Computed values

Calculations on NiTiAsO6 in P-31c with r²SCAN+U yield a B/G ratio of 2.01, a P-wave velocity VP of 7.32 km s⁻¹, a transverse speed of sound of 4.00 km s⁻¹, a mean acoustic wave velocity of 4.46 km s⁻¹, a ΘD of 615 K and a κL,min of 1.8 W m⁻¹ K⁻¹. With r²SCAN+rVV10, we obtain for tetragonal ZnIn2Bi in P4/mmm (remark: metallic, and in good metals electrons carry most of the heat) a B/G ratio of 5.59, a P-wave velocity VP of 2.71 km s⁻¹, a transverse speed of sound of 1.03 km s⁻¹, a mean acoustic wave velocity of 1.17 km s⁻¹, a ΘD of 120 K and a κL,min of 0.31 W m⁻¹ K⁻¹. Calculations on tetragonal PdAu5Bi4 in I4 with r2SCAN (remark: metallic, and in good metals electrons carry most of the heat) yield a B/G ratio of 6.02, a P-wave velocity VP of 2.71 km s⁻¹, a transverse speed of sound of 1.00 km s⁻¹, a mean acoustic wave velocity of 1.14 km s⁻¹, a ΘD of 119 K and a κL,min of 0.32 W m⁻¹ K⁻¹. Calculations on CaAg in Pnma with r2SCAN (remark: metallic, and in good metals electrons carry most of the heat) yield a B/G ratio of 2.37, a P-wave velocity VP of 3.64 km s⁻¹, a transverse speed of sound of 1.89 km s⁻¹, a mean acoustic wave velocity of 2.11 km s⁻¹, a ΘD of 210 K and a κL,min of 0.46 W m⁻¹ K⁻¹. Calculations on orthorhombic BaSr2MnS4 in Cmcm with r²SCAN+rVV10 yield a B/G ratio of 1.95, a P-wave velocity VP of 4.68 km s⁻¹, a transverse speed of sound of 2.58 km s⁻¹, a mean acoustic wave velocity of 2.87 km s⁻¹, a ΘD of 286 K and a κL,min of 0.61 W m⁻¹ K⁻¹. With r2SCAN, we obtain for rhombohedral Sc3Rh4Cu in R-3m (remark: metallic, and in good metals electrons carry most of the heat) a B/G ratio of 3.01, a P-wave velocity VP of 5.27 km s⁻¹, a transverse speed of sound of 2.53 km s⁻¹, a mean acoustic wave velocity of 2.84 km s⁻¹, a ΘD of 340 K and a κL,min of 0.93 W m⁻¹ K⁻¹. With r2SCAN, we obtain for tetragonal Cu2MgSbS4 in I-42m (remark: metallic, and in good metals electrons carry most of the heat) a B/G ratio of 8.14, a P-wave velocity VP of 4.43 km s⁻¹, a transverse speed of sound of 1.44 km s⁻¹, a mean acoustic wave velocity of 1.64 km s⁻¹, a ΘD of 176 K and a κL,min of 0.53 W m⁻¹ K⁻¹. Calculations on cubic V6PdSb in Pm-3 with r2SCAN (remark: metallic, and in good metals electrons carry most of the heat) yield a B/G ratio of 1.82, a P-wave velocity VP of 5.56 km s⁻¹, a transverse speed of sound of 3.13 km s⁻¹, a mean acoustic wave velocity of 3.48 km s⁻¹, a ΘD of 423 K and a κL,min of 1.1 W m⁻¹ K⁻¹. With r²SCAN+rVV10, we obtain for monoclinic C10H12F2O2S in P2_1 a B/G ratio of 2.80, a P-wave velocity VP of 3.50 km s⁻¹, a transverse speed of sound of 1.72 km s⁻¹, a mean acoustic wave velocity of 1.93 km s⁻¹, a ΘD of 275 K and a κL,min of 0.88 W m⁻¹ K⁻¹. Calculations on trigonal SrPtV2O8 in P-3m1 with r2SCAN yield a B/G ratio of 4.07, a P-wave velocity VP of 4.82 km s⁻¹, a transverse speed of sound of 2.07 km s⁻¹, a mean acoustic wave velocity of 2.34 km s⁻¹, a ΘD of 284 K and a κL,min of 0.83 W m⁻¹ K⁻¹. With r2SCAN, we obtain for orthorhombic La3GaOS5 in Pnma a B/G ratio of 1.82, a P-wave velocity VP of 5.11 km s⁻¹, a transverse speed of sound of 2.88 km s⁻¹, a mean acoustic wave velocity of 3.20 km s⁻¹, a ΘD of 340 K and a κL,min of 0.77 W m⁻¹ K⁻¹. Calculations on monoclinic MnCo2Pt8 in C2/m with r2SCAN (remark: metallic, and in good metals electrons carry most of the heat) yield a B/G ratio of 2.74, a P-wave velocity VP of 4.33 km s⁻¹, a transverse speed of sound of 2.15 km s⁻¹, a mean acoustic wave velocity of 2.41 km s⁻¹, a ΘD of 293 K and a κL,min of 0.80 W m⁻¹ K⁻¹. Calculations on triclinic Bi4V2O11 in P1 with r²SCAN+rVV10 yield a B/G ratio of 1.84, a P-wave velocity VP of 2.93 km s⁻¹, a transverse speed of sound of 1.65 km s⁻¹, a mean acoustic wave velocity of 1.83 km s⁻¹, a ΘD of 212 K and a κL,min of 0.53 W m⁻¹ K⁻¹. Calculations on monoclinic YSnF7 in P2_1/c with r2SCAN yield a B/G ratio of 1.46, a P-wave velocity VP of 4.85 km s⁻¹, a transverse speed of sound of 2.90 km s⁻¹, a mean acoustic wave velocity of 3.21 km s⁻¹, a ΘD of 392 K and a κL,min of 1.0 W m⁻¹ K⁻¹. With r2SCAN, we obtain for orthorhombic BaNi2In5 in Immm (remark: metallic, and in good metals electrons carry most of the heat) a B/G ratio of 1.70, a P-wave velocity VP of 3.83 km s⁻¹, a transverse speed of sound of 2.20 km s⁻¹, a mean acoustic wave velocity of 2.44 km s⁻¹, a ΘD of 256 K and a κL,min of 0.57 W m⁻¹ K⁻¹. With r2SCAN, we obtain for triclinic SrRh2(P2O7)2 in P-1 a B/G ratio of 1.88, a P-wave velocity VP of 6.05 km s⁻¹, a transverse speed of sound of 3.37 km s⁻¹, a mean acoustic wave velocity of 3.75 km s⁻¹, a ΘD of 488 K and a κL,min of 1.4 W m⁻¹ K⁻¹.